First-principles data

Task: estimate the DFT-r2SCAN result for AlTa in Cmmm.
Answer: plasma frequency ω$_p$ 5.25 eV, √⟨v_F²⟩ 7.16 ×10⁵ m/s, λ × ρ$_0$ 13.7 ×10⁻¹⁶ Ω m², smallest intraband plasma frequency 4.42 eV, largest principal plasma frequency 6.16 eV and resistivity × MFP along the best axis 10.5 ×10⁻¹⁶ Ω m²

Q: What does DFT-r2SCAN give for Sn$_4$Cu$_4$Ti$_3$ in Immm?
A: The plasma frequency ω$_p$ is 2.30 eV, the √⟨v_F²⟩ is 3.17 ×10⁵ m/s, the λ × ρ$_0$ is 34.1 ×10⁻¹⁶ Ω m², the smallest intraband plasma frequency is 1.96 eV, the largest principal plasma frequency is 2.70 eV and the resistivity × MFP along the best axis is 26.2 ×10⁻¹⁶ Ω m².

Q: What does DFT-r2SCAN give for YSc2Al6 in P6/mmm?
A: The plasma frequency ω$_p$ is 4.58 eV, the √⟨v_F²⟩ is 6.73 ×10⁵ m/s, the λ × ρ$_0$ is 16.4 ×10⁻¹⁶ Ω m², the smallest intraband plasma frequency is 3.79 eV, the largest principal plasma frequency is 5.86 eV and the resistivity × MFP along the best axis is 10.2 ×10⁻¹⁶ Ω m².

Q: What does r2SCAN+rVV10 give for PaAuKTe$_4$ in P2$_1$/m?
A: The plasma frequency ω$_p$ is 1.89 eV, the √⟨v_F²⟩ is 4.53 ×10⁵ m/s, the λ × ρ$_0$ is 66.9 ×10⁻¹⁶ Ω m², the smallest intraband plasma frequency is 0.07 eV, the largest principal plasma frequency is 3.26 eV and the resistivity × MFP along the best axis is 22.6 ×10⁻¹⁶ Ω m².

Task: estimate the DFT-r2SCAN result for ZrScY$_2$ in Amm2.
Answer: plasma frequency ω$_p$ 2.23 eV, √⟨v_F²⟩ 2.33 ×10⁵ m/s, λ × ρ$_0$ 25.2 ×10⁻¹⁶ Ω m², smallest intraband plasma frequency 1.40 eV, largest principal plasma frequency 3.01 eV and resistivity × MFP along the best axis 15.1 ×10⁻¹⁶ Ω m²

Task: estimate the DFT-r2SCAN result for Sc3CuAg2 in P4/mmm.
Answer: plasma frequency ω$_p$ 4.89 eV, √⟨v_F²⟩ 5.08 ×10⁵ m/s, λ × ρ$_0$ 10.9 ×10⁻¹⁶ Ω m², smallest intraband plasma frequency 4.83 eV, largest principal plasma frequency 4.92 eV and resistivity × MFP along the best axis 10.6 ×10⁻¹⁶ Ω m²

Task: estimate the DFT-r2SCAN result for ZnCaSr$_2$Ba in P4/mmm.
Answer: plasma frequency ω$_p$ 2.07 eV, √⟨v_F²⟩ 3.50 ×10⁵ m/s, λ × ρ$_0$ 43.4 ×10⁻¹⁶ Ω m², smallest intraband plasma frequency 2.01 eV, largest principal plasma frequency 2.11 eV and resistivity × MFP along the best axis 41.5 ×10⁻¹⁶ Ω m²

Q: What does DFT-r2SCAN give for RhZr$_4$Si in P4/mcc?
A: The plasma frequency ω$_p$ is 2.67 eV, the √⟨v_F²⟩ is 2.47 ×10⁵ m/s, the λ × ρ$_0$ is 19.5 ×10⁻¹⁶ Ω m², the smallest intraband plasma frequency is 2.26 eV, the largest principal plasma frequency is 3.33 eV and the resistivity × MFP along the best axis is 13.7 ×10⁻¹⁶ Ω m².

Q: What does DFT-r2SCAN give for Y3RuPt2 in P4/mmm?
A: The plasma frequency ω$_p$ is 5.15 eV, the √⟨v_F²⟩ is 7.11 ×10⁵ m/s, the λ × ρ$_0$ is 14.3 ×10⁻¹⁶ Ω m², the smallest intraband plasma frequency is 4.54 eV, the largest principal plasma frequency is 6.19 eV and the resistivity × MFP along the best axis is 10.7 ×10⁻¹⁶ Ω m².

Q: What does DFT-r2SCAN give for Au$_2$Sc$_4$O in I4/mmm?
A: The plasma frequency ω$_p$ is 2.96 eV, the √⟨v_F²⟩ is 2.60 ×10⁵ m/s, the λ × ρ$_0$ is 17.1 ×10⁻¹⁶ Ω m², the smallest intraband plasma frequency is 2.00 eV, the largest principal plasma frequency is 3.34 eV and the resistivity × MFP along the best axis is 14.1 ×10⁻¹⁶ Ω m².

Q: What does DFT-r2SCAN give for TiMoGa6 in P4/mmm?
A: The plasma frequency ω$_p$ is 2.40 eV, the √⟨v_F²⟩ is 2.84 ×10⁵ m/s, the λ × ρ$_0$ is 26.3 ×10⁻¹⁶ Ω m², the smallest intraband plasma frequency is 2.38 eV, the largest principal plasma frequency is 2.41 eV and the resistivity × MFP along the best axis is 24.4 ×10⁻¹⁶ Ω m².

Task: estimate the r2SCAN+U result for NiAg$_4$F$_7$ in P$\bar{1}$.
Answer: plasma frequency ω$_p$ 1.40 eV, √⟨v_F²⟩ 1.51 ×10⁵ m/s, λ × ρ$_0$ 39.7 ×10⁻¹⁶ Ω m², smallest intraband plasma frequency 0.28 eV, largest principal plasma frequency 2.34 eV and resistivity × MFP along the best axis 14.3 ×10⁻¹⁶ Ω m²

Task: estimate the r2SCAN+rVV10 result for NbTaCS$_2$ in P3m1.
Answer: plasma frequency ω$_p$ 4.00 eV, √⟨v_F²⟩ 5.97 ×10⁵ m/s, λ × ρ$_0$ 19.7 ×10⁻¹⁶ Ω m², smallest intraband plasma frequency 1.08 eV, largest principal plasma frequency 4.83 eV and resistivity × MFP along the best axis 13.5 ×10⁻¹⁶ Ω m²

Q: What does DFT-r2SCAN give for AgCu$_3$Ca$_4$ in Pmm2?
A: The plasma frequency ω$_p$ is 4.70 eV, the √⟨v_F²⟩ is 6.19 ×10⁵ m/s, the λ × ρ$_0$ is 15.0 ×10⁻¹⁶ Ω m², the smallest intraband plasma frequency is 3.71 eV, the largest principal plasma frequency is 5.74 eV and the resistivity × MFP along the best axis is 10.4 ×10⁻¹⁶ Ω m².

Q: What does DFT-r2SCAN give for Mg$_{23}$La$_6$Te in Fm$\bar{3}$m?
A: The plasma frequency ω$_p$ is 1.83 eV, the √⟨v_F²⟩ is 2.31 ×10⁵ m/s and the λ × ρ$_0$ is 37.7 ×10⁻¹⁶ Ω m².

Q: What does DFT-r2SCAN give for ZrPd$_2$Si in Cmcm?
A: The plasma frequency ω$_p$ is 3.70 eV, the √⟨v_F²⟩ is 3.75 ×10⁵ m/s, the λ × ρ$_0$ is 14.7 ×10⁻¹⁶ Ω m², the smallest intraband plasma frequency is 3.06 eV, the largest principal plasma frequency is 4.07 eV and the resistivity × MFP along the best axis is 13.0 ×10⁻¹⁶ Ω m².